At the r²SCAN+rVV10 level, RbLaSe₂ (R-3m) shows a mean on site force constant (Rb) of 33 N/m, a mean on site force constant (La) of 112 N/m and a mean on site force constant (Se) of 71 N/m.

At the r2SCAN meta-GGA level, V₃Fe₅ (Cmmm) shows a log moment slope with log volume of 1.64 and a hydrostatic bulk modulus of 141 GPa.

At the r2SCAN meta-GGA level, La₃Mg₂Ga (P-3m1) shows a reflectance (450 nm) of 58 %, a reflectance (550 nm) of 61 %, a reflectance (633 nm) of 57 % and a reflectance (650 nm) of 57 %.

At the r2SCAN meta-GGA level, Sc₈C₃O₄N (R-3m) shows a plasma frequency of 3.50 eV, a rms Fermi velocity of 6.53 ×10⁵ m/s, a resistivity times mean free path of 26.4 ×10⁻¹⁶ Ω m², a lowest plasma frequency of 3.37 eV, a highest plasma frequency of 3.57 eV and a resistivity times mean free path along best axis of 25.5 ×10⁻¹⁶ Ω m².

According to r2SCAN meta-GGA, Ca₄PdPt₂ (R-3m) has a nearest neighbours (Ca–Pt) of 2.99 Å and a nearest neighbours (Ca–Pd) of 3.01 Å.

According to DFT (PBEsol), KBa2SbO5 (Immm) (on the lattice of KBa2BiO5) has a lowest optical phonon at the zone centre (negative if imaginary) of -39.85 cm⁻¹, a mean electronic relative permittivity of 3.869 and a long-wavelength refractive index (mean over directions) of 1.967.

According to r2SCAN meta-GGA, Sr3ZnIn2 (Cmmm) has an elastic constant (C11) of 60.5 GPa, an elastic constant (C12) of 5.7 GPa, an elastic constant (C13) of 21.5 GPa, an elastic constant (C22) of 62.9 GPa, an elastic constant (C23) of 20.4 GPa and an elastic constant (C33) of 46.4 GPa.

At the HSE12s+SOC level, TaV₇ (I4/mmm) (sheared by +4.5% between the [001] and [100] axes) shows a calculated band gap of 0.00 eV.

According to HSE06 hybrid DFT, ordered Cd₀.₈Zn₀.₂Te (R3m) has a calculated least direct gap of 1.53 eV. In experiments on Cd0.8Zn0.2Te (alloy, F-43m), the optical gap is 1.57 eV (300 K, transmission cut-on energy, optical transmission).

At the r2SCAN meta-GGA level, Co₅Al₃(001) (Cmmm) (top layer Co₃Al, then Co₂Al₂ and, on the other side, top layer Co₂Al₂, then Co₃Al) shows a mean surface energy of 2.33 J/m² and a mean tensile surface stress averaged over directions of 2.1 N/m.

At the r²SCAN+rVV10 level, LiScBr₄ (P2/c) shows a net moment of 0.00 μB/atom.

According to r2SCAN meta-GGA, keatite (SiO₂) (P4₃2₁2) has an electron mass (in the ab plane) of 0.53 m_e and an electron mass (along c) of 0.54 m_e. In the lab, SiO2 (amorphous) shows an electron mass of 0.5 m_e (film, tunnelling effective mass, thermally grown thin oxide, Fowler-Nordheim tunnelling).